AlB3P2Sb2 in Cmm2, at 6 GPa | r2SCAN+SOC | volume: 16.2 Å^3/atom
TiW3 in Immm | HSE (remark: doubtful: it includes the strain energy of another functional's geometry) | E$_{f}$: -0.03 eV per atom
TeO$_{2}$ in No. 5 | r²SCAN (remark: signs depend on the cell's orientation) | d23 coefficient for second-harmonic generation: 5.44 pm/V | d22 coefficient for second-harmonic generation: 5.33 pm/V | d16 coefficient for second-harmonic generation: 4.01 pm/V | d14 coefficient for second-harmonic generation: -0.20 pm/V
rock-salt CrN in Fm-3m, (100) surface | r²SCAN | WF: 3.57 eV
PdCoV$_{2}$ in No. 123, (110) slab, film 3.7 angstroms in thickness | r2SCAN+rVV10 | γ$_{surf}$: 2.83 J m-2
TiNb7 in P4/mmm | GGA-PBEsol (remark: without LO-TO splitting) | highest phonon wavenumber at q = 0 (without LO–TO splitting): 226 cm^-1
IrEu$_{2}$LiO$_{6}$ in No. 14 | r²SCAN | net magnetization: 1.00 μB/atom
C$_{49}$H$_{26}$ in No. 1 | r2SCAN+rVV10 shifted to the HSE06 gap | theoretical absorption onset energy minus bandgap: 0.07 eV | theoretical maximum power conversion efficiency of a 0.5 μm thick solar cell from direct absorption: 14.6 %